Simulation summary

With r2SCAN+rVV10, we obtain for LiBaP in P63/mmc, No. 194 a volume of the conventional unit cell (Z = 2) of 152.3 Å³.

Calculations on CsBe2(BO3)F2 in R32 with r2SCAN+rVV10 yield a conventional cell volume (hexagonal axes) of 359.6 Å³ and a number of formula units Z of 3.